[r2SCAN+rVV10] CaPbMgCl6 (P-31c): Mg–Cl nearest-neighbor distance = 2.51 Å, Ca–Cl nearest-neighbor distance = 2.71 Å, Pb–Cl nearest-neighbor distance = 2.90 Å
[r2SCAN on a learned potential's paths] Na2SeO3 (sodium selenite) (P2_1/c), Na vacancy diffusion, ion charge: 1, path: the easiest: diffusion barrier = 0.47 eV
[DFT-r2SCAN] Sc6Ge2Te3Se (C2/m): scandium 3d density of states at the Fermi energy per eV per scandium atom = 0.69, germanium 4s density of states at the Fermi energy per eV per germanium atom = 0.003, germanium 4p density of states at the Fermi energy per eV per germanium atom = 0.070, tellurium 5s density of states at the Fermi energy per eV per tellurium atom = 0.002, tellurium 5p density of states at the Fermi energy per eV per tellurium atom = 0.066, selenium 4p density of states at the Fermi energy per eV per selenium atom = 0.041
[rVV10] PtSn2Nb2S10 (Cm), sheet, 1 layer: surface IP = 6.2 eV
[MACE-MPA-0 (machine-learned potential)] Al2V3Mo2 (R-3m) (remark: without LO-TO splitting): highest-frequency Γ mode without LO–TO splitting = 346 cm-1
[DFT-PBEsol] Al2In2PAsSb2 (Fmm2), -1% uniaxial strain along [100]: atomic volume = 28 Å³/atom
[r2SCAN+rVV10] Sn2WO5 (P2_1/c): average on-site harmonic force constant for tin = 150 N/m, average on-site harmonic force constant for tungsten = 724 N/m, average on-site harmonic force constant for oxygen = 224 N/m
[r2SCAN+rVV10] C7H12O4 (P-1): electron DOS effective mass = 11 m₀, conduction-band effective DOS at 300 K = 8.6e+20 per cm³, splitting between the lowest and second-lowest conduction bands = 0.18 eV, m_h = 23 m₀, m*_DOS,h = 17 m₀, N_V (300 K) = 1.7e+21 per cm³
[DFT-HSE06] Ba3SrO4 (130) surface (Cmmm), outermost layer a half layer of BaSr, subsurface O, from the bulk band edges: surface IP = 3.1 eV
[HSE06+D3(BJ)] Hf3S4Se2 (P3m1): minimum optical phonon frequency ω_min at the Γ point (imaginary modes negative) = 23.73 cm-1
[DFT-r2SCAN] Mg4ZnSe5 (R3m), at 6 GPa: atomic volume = 23 Å³/atom
[r2SCAN + SOC] Ag2HgSnSeS3 (Cm) (remark: The undoped crystal's own electrons and holes change the coefficient by 10 μV/K or more up to 10¹⁸ per cm³ at 300 K, up to 10¹⁹ at 600 K and up to 10²⁰ at 900 K, and the second set's often at heavier doping and lower temperature too. Those values, of which some even have their sign reversed, hang on the gap, and on giving electrons and holes the same relaxation time. r2SCAN usually makes a gap too narrow. HSE06 gives these bands a gap of 0.83 eV): zero-doping Seebeck coefficient at 300 K in the third most conductive principal direction = -288 μV K⁻¹, zero-doping Seebeck coefficient at 600 K in the third most conductive principal direction = -151 μV K⁻¹, zero-doping Seebeck coefficient at 900 K in the third most conductive principal direction = -114 μV K⁻¹
[DFT-r2SCAN] AcPdTl (11-21) surface (P-62m): C adsorption energy (r2SCAN) = 3.34 eV, r2SCAN-calculated adsorption energy E_ads for CH3 = 0.37 eV, E_ads(C) − E_ads(CH3) (r²SCAN) = 2.97 eV
[DFT-HSE06] ThPd2Si2 (I4/mmm): calculated electronic band gap = 0.0 eV
[DFT-r2SCAN] SrHg2Sn2 (C2/m): ħω_p (intraband, unscreened) = 2.95 eV, smallest principal value of unscreened ħω_p = 2.55 eV, ħω of the lowest plasmon = 10.83 eV, plasmonic quality factor −ε_1/ε_2 at 633 nm = 0.14, α_s (opaque sample) = 40 %, luminous transmittance of a 10 nm thick film = 17 %
[r2SCAN+rVV10 and r2SCAN] Rb2PtAs2 (Cmcm): frequency of the strongest IR mode = 87 cm-1, integrated intensity of the strongest infrared absorption band = 69.1 km/mol, IR intensity summed over all modes = 313 km/mol, wavenumber of the highest-lying longitudinal polar phonon = 282 cm-1
[DFT-r2SCAN] V4W4Mo5 (C2/m): mean Bader effective charge Q_B of V = 0.61 e, mean Bader effective charge Q_B of W = -0.45 e, mean Bader effective charge Q_B of Mo = -0.13 e
[DFT-r2SCAN] SrAu3Al3 (P2_1/m): hyperbolic bandwidth = 0.00 eV, average interband ε₂ between 800 and 2500 nm = 39
[DFT-r2SCAN] Ti5TaAl4 (P4/mmm): net spin magnetisation including spin-orbit coupling = 0.80 μB per formula unit
[r2SCAN+rVV10] Pm-3m Cu3Au(110) on Pnma GdAlO3(001) (remark: this method failed a lab check: work of separation): work of separation per unit area = 1.62 J/m2
[DFT-r2SCAN] amorphous Fe0.73B0.2Ni0.07 (remark: a learned potential made the glass): volumetric mass density = 7.435 g/cc, average coordination number Z = 12.155, average bond length = 2.460 Å, ΔE_form = 0.012 eV per atom
[DFT-r2SCAN] PbCr4S8 (C2/m): DOS at E_F with SOC = 0.27 per eV per atom
[DFT (LDA)] CoCuAl4 (P3m1): DOS within ~0.4 eV of E_F = 0.518 states/eV per atom, spin polarization P close to the Fermi level = -10.80 %, largest local magnetic moment (spin contribution) = 0.467 Bohr magnetons
[DFT-r2SCAN] Cu2AlBS4 (I-4): G = 50 GPa, elastic modulus (E) = 129 GPa